r2SCAN+rVV10 run on a-S₄₀Te₂₉Se₁₆Ge₁₅ (remark: a learned potential made the glass; its conductivities tend to be high) finished: amorphous limit of thermal conductivity (Cahill–Pohl) at 300 K = 0.27 W/(m K), Cahill–Pohl κ_min(T → ∞) = 0.28 W/(m K), longitudinal wave velocity = 2.32 km s⁻¹, vT = 1.26 km s⁻¹
r2SCAN run on Fe₅₆B₂₄Y₂₀ metallic glass (remark: a learned potential made the glass) finished: harmonic specific heat at 500 K = 0.455 J/g·K, harmonic specific heat at 600 K = 0.463 J/g·K
HSE06 run on Sr3AlP3 [Cmce], interstitial P (remark: further charges may be stable) finished: (+1/+3) charge transition level above the VBM = 0.44 eV, (+1/+3) charge transition level below the CBM = 1.35 eV, (0/+1) charge transition level above the VBM = 0.76 eV, (0/+1) charge transition level below the CBM = 1.03 eV
r2SCAN+rVV10 run on lanthanum magnesium sulfide (La₂MgS₃) [#164] finished: lowest plasma energy Ep over electric-field directions = 0.69 eV, principal plasma energy ratio ħω_p,mid/ħω_p,max = 1, fraction of incident solar radiation absorbed by a flat surface = 52 %, luminous transmittance in daylight (200 nm film) = 2 %, negative of the ratio of the real to the imaginary part of the permittivity at 555 nm = 0.25, optical reflectance for 555 nm light = 25 %
PBE0 run on A-type lanthana, Al–N defect pair (Al_La–N_O) (remark: the host may rearrange around N_O(+2)) finished: pairing energy for (Al_La-N_O)[+2] from Al_La[0] + N_O[+2] (energy released on pairing) = 0.95 eV
r2SCAN run on rock salt titanium carbide [#225], uniaxially strained by +0.5% along [110] finished: softest optical mode frequency at q = 0 (negative if unstable) = 504.3 cm⁻¹
r2SCAN with HSE06 band edges run on SrBe3O4 [P-62c], N on O's site, site 6g at 0.33 0 0 finished: ZPL energy for electron capture by the 0 charge state = 2.99 eV, relaxation energy for electron capture in charge state 0 = 1.11 eV, average vibrational quantum for electron capture by a centre of charge 0 = 99 meV, S (Huang–Rhys, lower bound) for e⁻ capture at q = 0 = 11.2, classical barrier height Eb for radiationless electron capture at defect charge 0 = 0.80 eV, free-to-bound emission peak (radiative electron capture, initial q = 0) = 1.89 eV
r2SCAN shifted to the HSE06 gap run on TmKSiS₄ [#4] finished: refractive index at 589 nm nearly normal to the ab plane = 2.15, refractive index at 589 nm for light polarized along b = 2.20, refractive index for 589 nm light polarised at an angle of 3° to the a-axis = 2.25
r2SCAN run on Sr-Pd-Ga compound SrPdGa [#57] finished: average Bader charge of Sr = 1.29 e, average Bader charge of Pd = -1.14 e, average Bader charge of Ga = -0.15 e
r2SCAN with HSE06 band edges run on ZnCdGe₂P₄ [#82], H interstitial (Hᵢ), in the growth regime where the defect forms most readily finished: formation energy in the +1 charge state with the Fermi level at the valence band maximum = 0.65 eV, formation energy in the 0 charge state with the Fermi level at the valence band maximum = 2.33 eV, formation energy in the -1 charge state with the Fermi level at the valence band maximum = 3.27 eV
r2SCAN+rVV10 run on V₂BaO₂F₈ [#2] finished: specific heat at constant volume at 298 K = 0.605 J/g·K
r2SCAN run on CuSbS₂ (copper antimony disulfide) [#15] finished: elastic constant C44 = 19.9 GPa, elastic constant C55 = 16.7 GPa, elastic constant C66 = 31.0 GPa, elastic constant C15 = -11.7 GPa, elastic constant C25 = -3.5 GPa, elastic constant C35 = -14.6 GPa